Calculated properties

crystal & space group & case & theory & remark & result \\
\hline
Hf$_2$TaIr & P4/mmm & - & optPBE-vdW & - & softest optical mode frequency at q = 0 (negative if unstable) 99.30 1/cm \\
D022 NbGa$_3$ & - & uniaxial strain ∥ [001]: +0.8% & hybrid DFT (HSE06) & - & softest optical mode frequency at q = 0 (negative if unstable) 92.48 1/cm \\
Ba4Cd2Sb3P & Cm & - & DFT (r2SCAN) & - & softest optical mode frequency at q = 0 (negative if unstable) 38.86 1/cm \\
CdPd2Cu & Fm-3m & on the lattice of ZnPd2Cu & hybrid DFT (HSE06) & - & softest optical mode frequency at q = 0 (negative if unstable) 179.5 1/cm \\
Ba$_2$AuIn$_3$ & Cm & pressure: 8 GPa & hybrid DFT (HSE06) & - & softest optical mode frequency at q = 0 (negative if unstable) 59.38 1/cm \\
BiTaO$_4$ & I4$_1$/a & - & DFT (PBEsol) & - & softest optical mode frequency at q = 0 (negative if unstable) 50.45 1/cm; orientationally averaged electronic relative permittivity ε$_r$,∞ 6.051; long-wavelength refractive index n$_∞$ averaged over polarisation directions 2.460; n$_e$ − n$_o$ -0.105 \\
CsAlSe$_2$ & C2/c & - & DFT (r2SCAN) & - & softest optical mode frequency at q = 0 (negative if unstable) 30.65 1/cm; orientationally averaged electronic relative permittivity ε$_r$,∞ 3.630; long-wavelength refractive index n$_∞$ averaged over polarisation directions 1.905 \\
InAl$_3$N$_3$As & Pm & - & DFT (PBEsol) & - & softest optical mode frequency at q = 0 (negative if unstable) 76.57 1/cm \\
Zr$_2$Se & P$\bar{3}$m1 & constrained to the Zr$_2$S lattice & SevenNet-l3i5 (machine-learned potential) & - & softest optical mode frequency at q = 0 (negative if unstable) 171.5 1/cm \\
LiSiNO & R3m & - & PET-OMat-S (machine-learned potential) & - & softest optical mode frequency at q = 0 (negative if unstable) 229.5 1/cm; Tr(κ$_L$)/3 at 300 K 84.48 W m-1 K-1; κ$_L$ (⊥ c, 300 K) 116.0 W m-1 K-1; lattice thermal conductivity in the c direction at 300 K 21.38 W m-1 K-1; orientation-averaged phonon thermal conductivity at 300 K for isotopically pure material 89.52 W m-1 K-1 \\
Mg4MnSe2Te3 & Imm2 & - & PET-OMat-S (machine-learned potential) & not the ground state & softest optical mode frequency at q = 0 (negative if unstable) 37.07 1/cm \\
Pt$_6$AuAs & Fm$\bar{3}$m & constrained to the Pt$_6$AuSb lattice & DFT (PBEsol) & - & softest optical mode frequency at q = 0 (negative if unstable) -105.8 1/cm \\
Cd$_3$Zn$_2$Se$_4$Te & R3m & - & PET-OMAD-S+D3(BJ) (machine-learned potential) & - & softest optical mode frequency at q = 0 (negative if unstable) 22.53 1/cm \\
Cd$_2$MnS$_3$ & P6$_3$mc & constrained to the Cd$_2$ZnS$_3$ lattice & DFT (PBEsol) & - & softest optical mode frequency at q = 0 (negative if unstable) 23.65 1/cm \\
TiInSi & Cmcm & - & PET-OMAD-S (machine-learned potential) & - & softest optical mode frequency at q = 0 (negative if unstable) 51.22 1/cm \\
Ag$_3$GeS$_4$ & I$\bar{4}$2m & - & hybrid DFT (HSE06) & - & softest optical mode frequency at q = 0 (negative if unstable) 43.60 1/cm \\
GaAl$_4$As$_5$ & I$\bar{4}$ & - & GFN1-xTB (tight binding) & - & softest optical mode frequency at q = 0 (negative if unstable) 79.92 1/cm \\
Cu2ZnI4 & P-42m & - & GFN1-xTB (tight binding) & - & softest optical mode frequency at q = 0 (negative if unstable) 57.00 1/cm \\
Ag$_2$Sb & C2/c & - & SOGGA11 & - & softest optical mode frequency at q = 0 (negative if unstable) 28.69 1/cm \\
BaV$_2$As$_2$O$_{11}$ & R$\bar{3}$m & constrained to the BaTa$_2$As$_2$O$_{11}$ lattice & DFT (r2SCAN) & - & softest optical mode frequency at q = 0 (negative if unstable) -580.3 1/cm \\
ZrTe & P4/nmm & - & hybrid DFT (HSE06) & - & softest optical mode frequency at q = 0 (negative if unstable) 54.18 1/cm \\
Ba$_4$MgTe$_5$ & I4/mmm & - & DFT (PBEsol) & - & softest optical mode frequency at q = 0 (negative if unstable) -121.8 1/cm \\
Rb$_2$SrCdCl$_6$ & Fm$\bar{3}$m & - & r2SCAN+D3(BJ) & - & softest optical mode frequency at q = 0 (negative if unstable) -59.18 1/cm; orientationally averaged electronic relative permittivity ε$_r$,∞ 2.626; long-wavelength refractive index n$_∞$ averaged over polarisation directions 1.621; n$_e$ − n$_o$ 0.000 \\
In$_3$SbSe$_2$ & I4/mmm & +2.4% strain along [110], no Poisson relaxation & DFT (r2SCAN) & - & softest optical mode frequency at q = 0 (negative if unstable) -38.42 1/cm \\